PET-OMat-S (machine-learned potential) run on ordered In0.5Ga0.5P0.5As0.5 (#6) finished: unit-cell volume = 200.6 Å³, number of atoms in the cell = 8, volume per atom = 25.08 Å³
HSE06 hybrid DFT run on LuB3O6 (#194) finished: cell volume V (Z = 2) = 303.4 Å³
GGA-PBEsol run on Se (elemental selenium) (#12) finished: unit cell volume (6 atoms) = 131.3 Å³
PBE+U run on ErMn2F8 (#121) finished: volume of the conventional unit cell (Z = 2) = 280.7 Å³
GGA-PBE run on Nb2CSi (#59) finished: cell volume (8 atoms) = 114.3 Å³
r2SCAN meta-GGA run on ScTiW4 (#216) finished: unit cell volume = 425.7 Å³, number of formula units Z = 4, volume per atom = 17.74 Å³
r²SCAN+rVV10 run on Dy2MgTiO6 (P21/c) finished: volume of the conventional unit cell (20 atoms) = 222.8 Å³
PET-MAD-S 1.6 (machine-learned potential) run on MgSn4Te5 (#87) finished: conventional cell volume (Z = 2) = 627.9 Å³
r²SCAN+rVV10 run on La6AlTe2 (P-62m) finished: unit-cell volume = 289.4 Å³, number of atoms in the cell = 9
GGA-PBE run on zincblende indium monophosphide finished: unit cell volume = 211.6 Å³, number of formula units Z = 4
GGA-PBEsol run on IrIn6 (#123) finished: unit-cell volume (Z = 1) = 164.9 Å³
r2SCAN meta-GGA run on Sc6RhZn5 (#65) finished: cell volume (24 atoms) = 434.6 Å³
PBE+D3(BJ) run on ordered Hf0.75Zr0.25S2 (#12) finished: cell volume V = 518.0 Å³, number of atoms in the cell = 24
GGA-PBE run on GeSi5 (#156) finished: unit cell volume (Z = 2) = 250.9 Å³, volume per atom = 20.90 Å³
GGA-PBE run on MnMo2O7 (P42/m) finished: unit cell volume = 739.8 Å³, number of atoms in the cell = 20
HSE06+D3(BJ) run on Bi2Te2Se (C2/m) finished: unit cell volume = 305.8 Å³, number of atoms in the cell = 10